Simulation summary

crystal  symmetry  case  method  result
strontium nickel arsenide (SrNi2As2)  I4/mmm, no. 139  -  PBE  density of states within about 0.2 eV of the Fermi level 0.538 states/eV per atom
intermetallic MoCu  P4/mmm, no. 123  -  PBE  density of states within about 0.2 eV of the Fermi level 0.657 states/eV per atom; mean Fermi velocity 5.706 10⁵ m/s
ordered MoSb0.5P0.5  P-6m2, no. 187  on the lattice of Mo2AsP  r2SCAN  density of states within about 0.2 eV of the Fermi level 0.466 states/eV per atom; mean Fermi velocity 5.532 10⁵ m/s; Drude plasma energy (mean over directions) 5.329 eV; Drude plasma energy (in the basal plane) 4.962 eV; Drude plasma energy (along c) 5.995 eV; resistivity times mean free path, ρλ (mean over directions) 10.52 10⁻¹⁶ Ω m²
Cu2TlS2  I4/mmm  (101) surface, 7.1 Å film  WC  density of states within about 0.2 eV of the Fermi level 0.442 states/eV per atom
lanthanum lithium silicide (LaLiSi3)  I4mm, no. 107  on the lattice of LaRhSi3  PBEsol  density of states within about 0.2 eV of the Fermi level 0.399 states/eV per atom; Drude plasma energy (mean over directions) 5.479 eV; Drude plasma energy (in the basal plane) 6.461 eV; Drude plasma energy (along c) 2.561 eV; resistivity times mean free path, ρλ (mean over directions) 12.47 10⁻¹⁶ Ω m²; resistivity times mean free path, ρλ (in the basal plane) 9.168 10⁻¹⁶ Ω m²
calcium tin antimonide (CaSn2Sb2)  P-3m1, no. 164  -  TPSS  density of states within about 0.2 eV of the Fermi level 0.542 states/eV per atom
tungsten aluminum carbide (WAlC2)  P3m1, no. 156  -  PBEsol  density of states within about 0.2 eV of the Fermi level 0.425 states/eV per atom; mean Fermi velocity 3.279 10⁵ m/s; shear modulus (Hill average) 64.33 GPa; Young's modulus (Hill average) 173.4 GPa; elastic constant C11 291.6 GPa; elastic constant C12 141.1 GPa
α-gold monoselenide  C2/m, no. 12  started as C2/m (form 2)  r2SCAN+rVV10  density of states within about 0.2 eV of the Fermi level 0.141 states/eV per atom